DFT results

orthorhombic barium copper phosphide (BaCu$_{2}$P$_{4}$) (space group Fddd, No. 70), free carriers (electrons); HSE06 + SOC; Seebeck coefficient at 300 K (doping 1e+18 per cm³): -1 μV/K; Seebeck coefficient at 300 K (doping 1e+19 per cm³): -2 μV/K; Seebeck coefficient at 300 K (doping 1e+20 per cm³): -18 μV/K; Seebeck coefficient at 300 K (doping 1e+21 per cm³): -28 μV/K
CaZn3Al (space group I4mm); GGA-PBEsol; bulk modulus: 62 GPa
monoclinic bismuth ruthenium selenide (BiRuSe) (space group P2$_{1}$/c, No. 14), $\mathrm{V_{Se}}$; r²SCAN with HSE06 band edges; emission width at 300 K (hole capture at charge -2): 0.18 eV
rhombohedral Nb$_{6}$C$_{3}$N (space group R3, No. 146); r2SCAN meta-GGA; electrons per atom (filled shells, Nb 4d): 3.9; band centre from the Fermi level (filled shells, Nb 4d): -3.10 eV; electrons per atom (filled shells, C 2p): 3.2; band centre from the Fermi level (filled shells, C 2p): -4.27 eV; electrons per atom (filled shells, N 2p): 4.0; band centre from the Fermi level (filled shells, N 2p): -5.80 eV
F6H6O2U (space group C2/m); r²SCAN+rVV10; electrons per atom (filled shells, H 1s): 0.4; band centre from the valence band top (filled shells, H 1s): -10.73 eV; electrons per atom (filled shells, F 2p): 5.5; band centre from the valence band top (filled shells, F 2p): -5.51 eV
hexagonal cobalt nickel telluride (Co$_{2}$Ni$_{3}$Te) (space group P6$_{3}$/m, No. 176); r2SCAN meta-GGA; bulk modulus: 114 GPa
tetragonal intermetallic Zr$_{2}$MoGa (space group P4/mmm, No. 123); r2SCAN meta-GGA; quadrupole coupling size (Mo): 3.81 MHz; highest NQR line (Mo): 1.14 MHz; field gradient Vzz (Ga): -3.27 ×10²¹ V/m²; field gradient's asymmetry (Ga): 0.00; quadrupole coupling size (Ga): 13.5 MHz; highest NQR line (Ga): 6.76 MHz
monoclinic potassium copper bromide (KCuBr$_{3}$) (space group P2$_{1}$/c, No. 14); r²SCAN+rVV10; calculated band gap: 0.9 eV
cubic intermetallic HfAuAl (space group F-43m, No. 216); PET-OMAD-S (machine-learned potential); lowest optical phonon at the zone centre (negative if imaginary): 162.4 cm⁻¹
ThNBr (space group P4/nmm), N on Br's site, in the growth that favours it most; r²SCAN+rVV10 with HSE06 band edges (remark: further charges may be stable); formation energy with Fermi level at valence band top (charge -2): 7.38 eV
monoclinic Ti$_{2}$O$_{2}$F$_{3}$ (space group Cc, No. 9); r²SCAN+U and HSE06; largest shear thickness coupling k2: 3.3 %; largest clamped film e31f: 0.70 C/m²; largest harvesting figure: 1.9 GPa
tetragonal intermetallic Zr$_{4}$Fe$_{3}$Al$_{16}$ (space group P4/mmm, No. 123); r2SCAN meta-GGA; bulk modulus: 109 GPa
tetragonal intermetallic Ca$_{2}$IrPd$_{3}$Ga$_{4}$ (space group P-4m2, No. 115); r2SCAN meta-GGA; absorption of a small sphere in water (400 to 700 nm): 26 μm²/μm³; absorption of a small sphere in water (700 to 1350 nm): 4.5 μm²/μm³
Cs2TiSe3 (space group Cmcm); r²SCAN+rVV10; energy above hull: 0.0 meV/atom; cohesive energy: 3.95 eV/atom; density: 4.44 g/cm³
AlCdPt2In2 (space group P-4m2); r2SCAN meta-GGA; lowest optical phonon at the zone centre (negative if imaginary): 70.85 cm⁻¹
cubic intermetallic Sc$_{2}$CoPd (space group Fm-3m, No. 225); r2SCAN meta-GGA; permittivity at 633 nm (ε1): -4.2; permittivity at 633 nm (ε2): 13